Task: estimate the DFT-r2SCAN result for AuAgSn4 in C2/m.
Answer: cell volume V (Z = 2) 293.2 Å³

Task: estimate the r2SCAN+rVV10 result for rhombohedral Ir3Te8 in R-3.
Answer: unit cell volume (hexagonal axes, Z = 3) 807.5 Å³

Task: estimate the DFT-HSE06 result for tetragonal AuLaSb2 in P4/nmm.
Answer: unit-cell volume 209.0 Å³, number of formula units Z 2 and volume per atom 26.12 Å³

Task: estimate the DFT-PBEsol result for orthorhombic Co2Fe3Ni in Cmmm.
Answer: volume of the unit cell 131.3 Å³ and number of formula units Z 2

Q: What does SevenNet-l3i5 (machine-learned potential) give for Cd4As3P5 in P1?
A: The cell volume is 311.7 Å³ and the number of formula units Z is 1.

Task: estimate the PET-MAD-S 1.6 (machine-learned potential) result for trigonal C4Hf3W3Zr2 in P3m1.
Answer: cell volume V 177.6 Å³ and number of atoms in the cell 12

Q: What does r2SCAN+rVV10 give for tetragonal Sn9Te8 in P4/m?
A: The cell volume V is 567.1 Å³ and the number of atoms in the cell is 17.

Q: What does DFT-PBEsol give for rhombohedral Hg3LiO2 in R-3m?
A: The unit-cell volume (hexagonal axes, Z = 3) is 347.8 Å³ and the volume per atom is 19.32 Å³.

Task: estimate the TM result for orthorhombic FO4TaZr in P222_1.
Answer: unit cell volume (14 atoms) 186.6 Å³

Q: What does DFT-r2SCAN give for tetragonal Ag5F8Sc in I-4?
A: The unit cell volume (28 atoms) is 361.2 Å³.

Q: What does PET-MAD-S 1.6+D3(BJ) (machine-learned potential) give for monoclinic C2H9N4O4As in Cc?
A: The cell volume is 726.9 Å³ and the number of formula units Z is 4.

Q: What does DFT-r2SCAN give for tetragonal BLiO6Si2 in I-4?
A: The cell volume V (40 atoms) is 419.2 Å³ and the volume per atom is 10.48 Å³.

Task: estimate the DFT-PBEsol result for tetragonal AsCaFZn in P4/nmm.
Answer: cell volume V (8 atoms) 135.3 Å³ and volume per atom 16.91 Å³

Q: What does r2SCAN+rVV10 give for K2Mg3SiAs4 in C222?
A: The unit cell volume is 509.6 Å³ and the number of atoms in the cell is 20.

Q: What does DFT-r2SCAN give for rhombohedral AsGaLa2O2SiZn in R3m?
A: The unit-cell volume (hexagonal axes) is 469.4 Å³ and the number of atoms in the cell is 24.

Task: estimate the PET-MAD-S 1.6 (machine-learned potential) result for In3Al2As4Sb in P1.
Answer: unit cell volume (10 atoms) 273.7 Å³ and volume per atom 27.37 Å³